DFT results

1. Fe3Pd6Au in P21/m: r2SCAN meta-GGA average Bader volume of Fe 10.8 Å^3, average Bader volume of Pd 16.1 Å^3, average Bader volume of Au 17.6 Å^3
2. Pr2Br5 in P21/m: r2SCAN+rVV10 average Bader volume of Pr 21.9 Å^3, average Bader volume of Br 34.4 Å^3
3. ScV2Ru5B2 in Cmmm: r2SCAN meta-GGA average Bader volume of Sc 9.7 Å^3, average Bader volume of V 9.5 Å^3, average Bader volume of Ru 16.4 Å^3, average Bader volume of B 7.4 Å^3
4. Ca2Ag6In in P-3m1: r2SCAN meta-GGA average Bader volume of Ca 15.0 Å^3, average Bader volume of Ag 23.3 Å^3, average Bader volume of In 25.4 Å^3
5. Rh6SrGeAs3 in P-6m2: r2SCAN meta-GGA average Bader volume of Sr 15.9 Å^3, average Bader volume of Rh 16.3 Å^3, average Bader volume of Ge 11.7 Å^3, average Bader volume of As 16.1 Å^3
6. NiZr2Mg in P4mm: r2SCAN meta-GGA average Bader volume of Mg 8.1 Å^3, average Bader volume of Zr 22.4 Å^3, average Bader volume of Ni 24.1 Å^3
7. ZnTi4N2 in Cmcm: r2SCAN meta-GGA average Bader volume of Ti 10.3 Å^3, average Bader volume of Zn 20.7 Å^3, average Bader volume of N 11.9 Å^3
8. Ru5Nb2Ta in Pbam: r2SCAN meta-GGA average Bader volume of Ta 12.5 Å^3, average Bader volume of Nb 12.4 Å^3, average Bader volume of Ru 16.9 Å^3
9. Zr2Sc6Y in P-6m2: r2SCAN meta-GGA average Bader volume of Y 29.8 Å^3, average Bader volume of Sc 21.2 Å^3, average Bader volume of Zr 34.4 Å^3
10. Ni9Mn2Sc in P4/mmm: r2SCAN meta-GGA average Bader volume of Sc 9.2 Å^3, average Bader volume of Mn 10.1 Å^3, average Bader volume of Ni 12.2 Å^3
11. C6H9N3O5S in Cc: r2SCAN+rVV10 average Bader volume of C 11.3 Å^3, average Bader volume of H 4.1 Å^3, average Bader volume of O 17.0 Å^3, average Bader volume of N 11.8 Å^3, average Bader volume of S 5.5 Å^3
12. NaAgF3 in P21/c: r2SCAN meta-GGA average Bader volume of Na 8.4 Å^3, average Bader volume of Ag 16.1 Å^3, average Bader volume of F 15.2 Å^3
13. Ti3TeSe6 in P-3m1: r2SCAN+rVV10 average Bader volume of Ti 9.4 Å^3, average Bader volume of Te 39.5 Å^3, average Bader volume of Se 28.0 Å^3
14. IrRu3V2 in P2/m: r2SCAN meta-GGA average Bader volume of V 9.1 Å^3, average Bader volume of Ru 15.6 Å^3, average Bader volume of Ir 16.2 Å^3
15. Tl2Cu2CrSe4 in C2/m: r2SCAN meta-GGA average Bader volume of Tl 28.5 Å^3, average Bader volume of Cu 12.8 Å^3, average Bader volume of Cr 11.1 Å^3, average Bader volume of Se 26.8 Å^3
16. Fe2CrV in Cmm2: r2SCAN meta-GGA average Bader volume of V 10.9 Å^3, average Bader volume of Cr 12.0 Å^3, average Bader volume of Fe 12.1 Å^3
17. Sn3Sr2BaO9 in C2: r2SCAN meta-GGA average Bader volume of Ba 21.1 Å^3, average Bader volume of Sr 16.4 Å^3, average Bader volume of Sn 9.5 Å^3, average Bader volume of O 13.4 Å^3
18. NiB4 in Cm: r2SCAN meta-GGA average Bader volume of Ni 10.3 Å^3, average Bader volume of B 6.9 Å^3
19. PtNi3Ca2As4 in P-4m2: r2SCAN meta-GGA average Bader volume of Ca 13.0 Å^3, average Bader volume of Ni 13.7 Å^3, average Bader volume of Pt 21.7 Å^3, average Bader volume of As 19.8 Å^3
20. Al2MnTe4 in I-4: r2SCAN+rVV10 average Bader volume of Mn 17.2 Å^3, average Bader volume of Al 8.6 Å^3, average Bader volume of Te 46.4 Å^3
21. YbBi2O4Cl in P4/mmm: r2SCAN meta-GGA average Bader volume of Yb 12.0 Å^3, average Bader volume of Bi 19.8 Å^3, average Bader volume of O 13.0 Å^3, average Bader volume of Cl 28.1 Å^3
22. Rh2YP in Cmcm: r2SCAN meta-GGA average Bader volume of Y 14.5 Å^3, average Bader volume of Rh 19.2 Å^3, average Bader volume of P 15.1 Å^3
23. C32H40Cl4N2Pd in P-1: r2SCAN+rVV10 average Bader volume of N 7.2 Å^3, average Bader volume of H 6.1 Å^3, average Bader volume of Pd 19.1 Å^3, average Bader volume of C 10.5 Å^3, average Bader volume of Cl 31.1 Å^3
24. Ga5Pd3La2 in Ibam: r2SCAN meta-GGA average Bader volume of La 22.1 Å^3, average Bader volume of Pd 21.5 Å^3, average Bader volume of Ga 17.4 Å^3
25. VS in P63/mmc: r2SCAN meta-GGA average Bader volume of V 10.5 Å^3, average Bader volume of S 20.8 Å^3
26. RuMoV3 in C2/m: r2SCAN meta-GGA average Bader volume of V 10.8 Å^3, average Bader volume of Mo 17.2 Å^3, average Bader volume of Ru 18.6 Å^3
27. ZnBeGe2As4 in I-42m: r2SCAN meta-GGA average Bader volume of Be 2.6 Å^3, average Bader volume of Zn 15.4 Å^3, average Bader volume of Ge 19.2 Å^3, average Bader volume of As 28.0 Å^3
28. TaNi12Sn3 in P4/mmm: r2SCAN meta-GGA average Bader volume of Ta 12.4 Å^3, average Bader volume of Ni 11.8 Å^3, average Bader volume of Sn 14.8 Å^3
29. Cs2RbRhF6 in Fm-3m: r2SCAN meta-GGA average Bader volume of Cs 35.5 Å^3, average Bader volume of Rb 23.0 Å^3, average Bader volume of Rh 11.7 Å^3, average Bader volume of F 15.4 Å^3
30. Au7Ca3Si4 in Imm2: r2SCAN meta-GGA average Bader volume of Ca 12.9 Å^3, average Bader volume of Au 23.2 Å^3, average Bader volume of Si 16.3 Å^3
31. BiPdAs2 in C2/m: r2SCAN meta-GGA average Bader volume of Pd 19.9 Å^3, average Bader volume of Bi 24.9 Å^3, average Bader volume of As 22.0 Å^3
32. BiSn2Ga in R3m: r2SCAN+rVV10 average Bader volume of Ga 20.7 Å^3, average Bader volume of Sn 27.7 Å^3, average Bader volume of Bi 33.7 Å^3